DFT-PBEsol run on (110)-oriented elpasolite Rb₂NaCrF₆ surface, 8.9-Å-thick slab finished: surface electron affinity (EA) = 2.74 eV
DFT (r2SCAN) run on Sr3La2N4 [C2/m], (001) surface, ending in La over N finished: surface energy γ = 0.40 J m⁻²
HSE06 + SOC run on Ba2TeSe3 [Immm], holes finished: Seebeck coefficient at 600 K and a carrier concentration of 1e+18 cm⁻³ = -2 uV/K, Seebeck coefficient at 600 K and a carrier concentration of 1e+20 cm⁻³ = -4 uV/K, Seebeck coefficient at 600 K and a carrier concentration of 1e+21 cm⁻³ = -32 uV/K
DFT (r2SCAN) run on orthorhombic Y-Ag-Al compound Y₃Ag₂Al₉ [Immm] finished: yttrium 4d density of states at the Fermi energy per eV per yttrium atom = 0.60, silver 4d density of states at the Fermi energy per eV per silver atom = 0.059, aluminum 3p density of states at the Fermi energy per eV per aluminum atom = 0.16
PBE0 run on monoclinic HfO₂, Mg_{Hf}-Sn_{Hf} pair (remark: the host may rearrange around Mg_Hf–Sn_Hf(+2); the host may rearrange around Mg_Hf–Sn_Hf(+1); a lower state of Mg_Hf–Sn_Hf(+1) may be missing) finished: ε(+2/+1) − Ev = 0.54 eV
hybrid DFT (HSE06) run on monoclinic scandium cobalt titanium silicide (ScCoTiSi₂) [C2/m], (010) slab, 5.8-Å-thick slab (remark: doubtful: it includes the strain energy of another functional's geometry) finished: surface energy γ = 2.39 J m⁻²
DFT (r2SCAN) run on cubic barium palladium hafnium oxide (Ba₂PdHfO₆) [Fm3̄m] finished: wavenumber ν̃ of the most intense IR line = 523 cm⁻¹, infrared intensity IIR of the strongest IR-active phonon = 8131 km/mol, total infrared intensity = 13378 km/mol, highest polar LO phonon frequency = 693 cm⁻¹
rev-vdW-DF2 run on tetragonal Ba-Zn compound Ba₂Zn [I4/mmm] finished: enthalpy of formation = -0.18 eV atom⁻¹